DFT results

[r2SCAN+U shifted to the HSE06 gap] triclinic BaCo(SO4)2 (P-1): refractive index at long wavelengths = 1.64, electronic permittivity = 2.70, refractive index at 589 nm = 1.66, birefringence at long wavelengths = 0.032, birefringence at 589 nm = 0.033, Abbe number = 68
[r2SCAN] orthorhombic vanadium cobalt arsenide VCoAs (Pnma): bulk over shear modulus = 1.60, longitudinal sound speed = 6.29 km/s, transverse sound speed = 3.67 km/s, mean sound speed = 4.07 km/s, Debye temperature = 518 K, minimum lattice thermal conductivity = 1.4 W/(m K)
[r2SCAN] orthorhombic gold phosphide AuP (Imma): formation energy = -0.16 eV per atom
[r2SCAN] BaCu8As4 (I4/m): bulk modulus = 86 GPa
[r2SCAN+rVV10] monoclinic gallium aluminum telluride GaAlTe5 (Cm): calculated Kane energy of the transition across the least direct gap = 0.15 eV
[PBEsol+SOC] monoclinic strontium cobalt nickel fluoride SrCo2NiF8 (P2/m) (remark: not the ground state): net magnetic moment = 0.67 μB per atom
[r2SCAN] CaTiCl6 (R-3): formation energy = -2.11 eV per atom
[PBEsol] tetragonal barium yttrium zinc selenide BaY2ZnSe5 (I4/mcm), keeping the BaLa2ZnSe5 lattice (remark: without LO-TO splitting): highest zone-center phonon frequency = 252 cm⁻¹
[PBEsol+SOC] diamond-cubic Ge (Fd-3m): density of states within about 0.4 eV of the Fermi level = 0.043 states/eV per atom
[PBEsol] trigonal sodium beryllium lead phosphide Na2BePbP2 (P3m1): elastic constant C33 = 50.45 GPa, elastic constant C44 = 5.45 GPa, Poisson's ratio (Hill average) = 0.295
[r2SCAN + spin-orbit coupling] rhombohedral YTi3Fe8 intermetallic (R3m): magnetic anisotropy constant = -0.0069 MJ/m³, magnetic anisotropy energy = -0.0007 meV per magnetic atom, spin magnetisation = 0.94 T
[r2SCAN] HfCuSn (P63mc): superconducting temperature at other mu star (0.10) = 0.00 K, superconducting temperature at other mu star (0.16) = 0.00 K
[r2SCAN+rVV10] monoclinic lithium plutonium bromide LiPuBr4 (P2/m): layer thickness between outermost nuclei = 3.23 Å, layer spacing in the crystal = 6.24 Å, shortest contact between layers = 3.91 Å
[r2SCAN + spin-orbit coupling] SrCaMgF6 (P-31c), holes (remark: The holes are so heavy that they may hop rather than move in bands, which the calculation assumes): highest power factor over relaxation time (300 K) = 11 ×10¹⁰ W/(m K² s)
[r2SCAN] tetragonal Co4Rh intermetallic (I4/m): bulk modulus = 210 GPa
[r2SCAN] orthorhombic Nb5O12F (Pmma): mean Bader basin volume (Nb) = 8.9 Å³, mean Bader basin volume (O) = 13.3 Å³, mean Bader basin volume (F) = 13.7 Å³
[r2SCAN+rVV10 shifted to the HSE06 gap] monoclinic potassium silver cadmium sulfide KAgCdS2 (P2/c): onset of direct absorption at 1 per μm = 3.58 eV, calculated onset above band gap = 0.60 eV, onset of direct absorption at 10 per μm = 3.96 eV, direct absorption at 589 nm = 0.00 per μm, efficiency of an ideal solar cell 0.5 μm thick by direct absorption = 0.8 %
[HSE06] tetragonal rubidium calcium iron fluoride Rb2CaFeF6 (I4/mmm): calculated least direct gap = 4.17 eV
[r2SCAN] Ti3Sb (Cmcm): calculated band gap with spin-orbit coupling = 0.00 eV [expt.: Ti3Sb (phase not stated): band gap 0 eV (a metal, no gap)]
[r2SCAN] monoclinic Pb4SnS4Se (Cm), neutral F at an interstitial site (F_i), 30-atom supercell: largest shift of a host atom = 0.390 Å
[r2SCAN] Cu2GeO3 (Cc): energy above hull = 182 meV/atom, cohesive energy = 4.35 eV/atom, density = 5.52 g/cm³
[r2SCAN] CdZr4(PO4)6 (R-3): bulk over shear modulus = 2.37, longitudinal sound speed = 7.01 km/s, transverse sound speed = 3.64 km/s, mean sound speed = 4.08 km/s, Debye temperature = 497 K, minimum lattice thermal conductivity = 1.3 W/(m K)
[r2SCAN] tetragonal YMnPt6 intermetallic (P4/mmm): unscreened plasma energy of free electrons = 4.81 eV, least unscreened plasma energy over polarisations = 4.29 eV, lowest plasmon = 22.26 eV, sunlight absorbed by an opaque piece = 39 %, daylight through a 10 nm film = 16 %, width of hyperbolic range = 0.00 eV
[r2SCAN] tetragonal Mg4TiRh5 intermetallic (P4/mmm): permittivity at 633 nm (ε1) = -3.0, permittivity at 633 nm (ε2) = 14